Computed values

- monoclinic K3Na2InO4 in #14: r2SCAN C46 -0.1 GPa
- monoclinic Tl3Bi2CrS6 in #12: r2SCAN+rVV10 shifted to the HSE06 gap refractive index for 589 nm light polarised parallel to the b-axis 4.00, RI at 589 nm (almost normal to the bc plane) 4.05, principal index of refraction at λ = 589 nm with vibration direction 5° from c 4.49